Calculated properties

trigonal C2 Pd1 Rb2 (No. 164), hole carriers | HSE06 + spin-orbit coupling | peak τ-scaled power factor σS²/τ at 300 K: 53 ×10¹⁰ W/(m K² s) | peak τ-scaled power factor σS²/τ at 600 K: 95 ×10¹⁰ W/(m K² s) | peak τ-scaled power factor σS²/τ at 900 K: 130 ×10¹⁰ W/(m K² s)
rhombohedral As4 Cd1 In4 S1 (No. 160), conduction-band electrons | r2SCAN + spin-orbit coupling (remark: The undoped crystal's own electrons and holes change the coefficient by 10 μV/K or more up to 10¹⁸ per cm³ at 600 K and up to 10¹⁸ at 900 K, and the second set's often at heavier doping and lower temperature too. Those values hang on the gap, and on giving electrons and holes the same relaxation time. r2SCAN usually makes a gap too narrow. HSE06 gives these bands a gap of 0.39 eV) | peak τ-scaled power factor σS²/τ at 300 K: 0.56 ×10¹⁰ W/(m K² s) | peak τ-scaled power factor σS²/τ at 600 K: 1.8 ×10¹⁰ W/(m K² s) | peak τ-scaled power factor σS²/τ at 900 K: 3.5 ×10¹⁰ W/(m K² s)
monoclinic Ba4 Bi3 O12 Sb1 (No. 12), conduction-band electrons | HSE06 + spin-orbit coupling | highest power factor normalised by the relaxation time at 300 K with a Seebeck coefficient of magnitude no less than 100 microvolts per K: 7.4 ×10¹⁰ W/(m K² s)
trigonal Ba1 Fe1 H8 Mg2 (No. 164), conduction-band electrons | HSE06 + spin-orbit coupling | peak τ-scaled power factor σS²/τ at 300 K: 12 ×10¹⁰ W/(m K² s) | peak τ-scaled power factor σS²/τ at 600 K: 33 ×10¹⁰ W/(m K² s) | peak τ-scaled power factor σS²/τ at 900 K: 56 ×10¹⁰ W/(m K² s)
Cu2AlBSe4 (I-4), holes | HSE06 + spin-orbit coupling | highest power factor normalised by the relaxation time at 300 K with a Seebeck coefficient of magnitude no less than 100 microvolts per K: 9.5 ×10¹⁰ W/(m K² s)
orthorhombic Ca2 Mg1 Mo1 N4 (No. 31), conduction-band electrons | HSE06 + spin-orbit coupling | peak τ-scaled power factor σS²/τ at 300 K: 11 ×10¹⁰ W/(m K² s) | peak τ-scaled power factor σS²/τ at 600 K: 26 ×10¹⁰ W/(m K² s) | peak τ-scaled power factor σS²/τ at 900 K: 36 ×10¹⁰ W/(m K² s)
olivine-type LiScGeO4, conduction-band electrons | HSE06 + spin-orbit coupling | peak τ-scaled power factor σS²/τ at 300 K: 3.0 ×10¹⁰ W/(m K² s) | peak τ-scaled power factor σS²/τ at 600 K: 8.1 ×10¹⁰ W/(m K² s) | peak τ-scaled power factor σS²/τ at 900 K: 14 ×10¹⁰ W/(m K² s)
monoclinic O3 Pb1 Zr1 (No. 14), conduction-band electrons | r2SCAN + spin-orbit coupling | peak τ-scaled power factor σS²/τ at 300 K: 14 ×10¹⁰ W/(m K² s) | peak τ-scaled power factor σS²/τ at 600 K: 27 ×10¹⁰ W/(m K² s) | peak τ-scaled power factor σS²/τ at 900 K: 34 ×10¹⁰ W/(m K² s)
tetragonal B2 Ir5 Mg2 Ti1 (No. 127), hole carriers | r2SCAN + spin-orbit coupling (remark: The undoped crystal's own electrons and holes change the coefficient by 10 μV/K or more up to 10²¹ per cm³ at 300 K, up to 10²¹ at 600 K and up to 10²¹ at 900 K, and the second set's often at heavier doping and lower temperature too. Those values hang on the overlap, and on giving electrons and holes the same relaxation time. r2SCAN can close a real gap) | peak τ-scaled power factor σS²/τ at 300 K: 0.73 ×10¹⁰ W/(m K² s) | peak τ-scaled power factor σS²/τ at 600 K: 2.5 ×10¹⁰ W/(m K² s) | peak τ-scaled power factor σS²/τ at 900 K: 5.9 ×10¹⁰ W/(m K² s)
rhombohedral Ag1 N1 O3 (No. 161), hole carriers | HSE06 + spin-orbit coupling | peak τ-scaled power factor σS²/τ at 300 K: 22 ×10¹⁰ W/(m K² s) | peak τ-scaled power factor σS²/τ at 600 K: 30 ×10¹⁰ W/(m K² s) | peak τ-scaled power factor σS²/τ at 900 K: 29 ×10¹⁰ W/(m K² s)
monoclinic H1 Na1 O4 S1 (No. 14), hole carriers | r2SCAN + spin-orbit coupling (remark: The holes are so heavy that they may hop rather than move in bands, which the calculation assumes) | peak τ-scaled power factor σS²/τ at 300 K: 6.2 ×10¹⁰ W/(m K² s) | peak τ-scaled power factor σS²/τ at 600 K: 4.5 ×10¹⁰ W/(m K² s) | peak τ-scaled power factor σS²/τ at 900 K: 3.4 ×10¹⁰ W/(m K² s)
orthorhombic Al1 K2 Na1 P2 (No. 72), hole carriers | r2SCAN + spin-orbit coupling | peak τ-scaled power factor σS²/τ at 300 K: 9.6 ×10¹⁰ W/(m K² s) | peak τ-scaled power factor σS²/τ at 600 K: 20 ×10¹⁰ W/(m K² s) | peak τ-scaled power factor σS²/τ at 900 K: 28 ×10¹⁰ W/(m K² s)